DFT results

r2SCAN+rVV10 predicts that CrAlLa3Se7 (space group P1, triclinic) has a nearest-neighbour Al–Se distance of 2.34 Å, a nearest-neighbour Cr–Se distance of 2.61 Å and a nearest-neighbour La–Se distance of 2.99 Å.
r2SCAN+rVV10 gives Ti3CrS8 (space group R-3m, rhombohedral) a nearest-neighbour Cr–S distance of 2.39 Å and a nearest-neighbour Ti–S distance of 2.41 Å.